W$_{2}$Mo$_{3}$Se$_{2}$S$_{8}$ (#156) was studied in r2SCAN+D4, where its unit cell volume equals 280.4 Å³ and its number of atoms in the cell equals 15.
Within DFT-PBEsol, Ac2YTl3Te6 (C2/m) is found to have a unit cell volume of 877.5 Å³, a number of formula units Z of 2 and a volume per atom of 36.56 Å³.
Within DFT-PBEsol, Ti$_{3}$Si$_{4}$ (#139) is found to have a unit cell volume of 201.4 Å³ and a number of atoms in the cell of 14.
Within DFT-PBEsol, NiCuSn$_{2}$ (#51) is found to have a unit cell volume of 139.5 Å³, a number of atoms in the cell of 8 and a volume per atom of 17.43 Å³.
Within PET-MAD-S 1.6 (machine-learned potential), calcium nitride fluoride (Ca$_{2}$NF) (#164) is found to have a unit cell volume (Z = 1) of 62.30 Å³.
Within r2SCAN+rVV10, chalcopyrite ZnSiAs2 (I-42d) is found to have a unit cell volume of 339.7 Å³, a number of atoms in the cell of 16 and a volume per atom of 21.23 Å³.
SrNi$_{3}$Pd$_{4}$O$_{12}$ (#204) was studied in r2SCAN+U, where its unit cell volume equals 425.2 Å³ and its number of atoms in the cell equals 40.
Within r2SCAN+rVV10, BiGe4Te5 (Immm) is found to have a unit cell volume (20 atoms) of 553.0 Å³.
Within DFT-PBE, rutile vanadium(IV) oxide (#136) is found to have a unit cell volume (Z = 2) of 59.84 Å³ and a volume per atom of 9.974 Å³.
Within PET-OMat-S (machine-learned potential), In$_{2}$PAs (#31) is found to have a unit cell volume of 224.0 Å³ and a number of formula units Z of 2.
Within MACE-MPA-0 (machine-learned potential), WVC$_{2}$ (#164) is found to have a unit cell volume (Z = 1) of 40.19 Å³.
CaCoMnO$_{5}$ (#2) was studied in PBE+U, where its unit cell volume equals 188.5 Å³ and its number of atoms in the cell equals 16.
Within DFT (r2SCAN), TiTaCo$_{3}$Ni (#160) (remark: doubtful) is found to have a unit cell volume (hexagonal axes) of 226.6 Å³ and a number of atoms in the cell of 18.
Within DFT-PBEsol, ScTe$_{4}$ (#124) is found to have a unit cell volume of 299.8 Å³ and a number of formula units Z of 2.
Within PET-MAD-S 1.6 (machine-learned potential), Pb3GeSi14C2 (Pm) is found to have a unit cell volume of 416.6 Å³ and a number of atoms in the cell of 20.
Within DFT (r2SCAN), LiTbS$_{2}$ (#166) is found to have a unit cell volume (hexagonal axes) of 247.2 Å³ and a number of atoms in the cell of 12.